Computed values

r2SCAN+rVV10 predicts that C16H22La2O14P4 [P-1] has an electrons per atom (filled shells, La 5d) of 1.1, a band centre from the valence band top (filled shells, La 5d) of -3.91 eV, an electrons per atom (filled shells, La 4f) of 0.2, a band centre from the valence band top (filled shells, La 4f) of -2.88 eV, an electrons per atom (filled shells, H 1s) of 0.6 and a band centre from the valence band top (filled shells, H 1s) of -5.75 eV. r²SCAN predicts that RbLa2C6O6N6Cl [P63/m] has an electrons per atom (filled shells, Rb 4p) of 6.0, a band centre from the valence band top (filled shells, Rb 4p) of -8.55 eV, an electrons per atom (filled shells, La 5d) of 1.1, a band centre from the valence band top (filled shells, La 5d) of -2.57 eV, an electrons per atom (filled shells, La 4f) of 0.2 and a band centre from the valence band top (filled shells, La 4f) of -1.54 eV.